At the HSE level, ZnGa2SeTe3 in C2 shows a conventional cell volume of 818.7 Å³ and a number of atoms in the cell of 28.
At the GGA-PBEsol level, CaCu5-type SrCu₅ shows a conventional cell volume (Z = 1) of 91.90 Å³.
At the GGA-PBE level, cubic NaBaLaTeO₆ in F4̄3m shows a conventional cell volume of 564.0 Å³ and a number of formula units Z of 4.
At the SCAN+rVV10 level, monoclinic PbSi₄O₉ in C2 shows a conventional cell volume of 308.5 Å³ and a number of atoms in the cell of 28.
According to r2SCAN+rVV10, MgGa2Te2Se2 in P-3m1 has a conventional cell volume of 192.9 Å³ and a number of formula units Z of 1.
According to GGA-PBEsol, monoclinic Pb₃SeTe₂ in C2/m has a conventional cell volume (Z = 4) of 758.3 Å³.
At the r²SCAN level, tetragonal ScPtNS in P4/mmm shows a conventional cell volume of 57.39 Å³ and a number of atoms in the cell of 4.
At the r²SCAN level, trigonal MgGeTeO₆ in P312 shows a conventional cell volume (Z = 1) of 89.64 Å³.
According to r²SCAN, orthorhombic La₃IrAu in Cmcm has a conventional cell volume (Z = 4) of 608.4 Å³ and a volume per atom of 30.42 Å³.
At the r²SCAN level, tetragonal Ag₄CoAl₅ in P4/mmm shows a conventional cell volume (Z = 1) of 153.3 Å³ and a volume per atom of 15.33 Å³.
According to r2SCAN+D3(BJ)-ATM, pyrochlore scandium disilicate in Fd3̄m has a conventional cell volume of 796.4 Å³ and a number of atoms in the cell of 88.
According to r²SCAN, fct CoPt has a conventional cell volume (2 atoms) of 26.69 Å³ and a volume per atom of 13.34 Å³.
At the r²SCAN level, cubic Y₄SbTe₃ in Pm3̄m shows a conventional cell volume of 235.2 Å³ and a number of formula units Z of 1.
At the SCAN level, cubic CaGeO3 perovskite in Pm-3m shows a conventional cell volume of 52.07 Å³, a number of atoms in the cell of 5 and a volume per atom of 10.41 Å³.
At the N12 level, orthorhombic RhAsS in Pca2₁ shows a conventional cell volume (12 atoms) of 189.6 Å³.
At the MACE-MPA-0 (machine-learned potential) level, cubic La₃Pd₃As₄ in I4̄3d shows a conventional cell volume of 914.5 Å³ and a number of formula units Z of 4.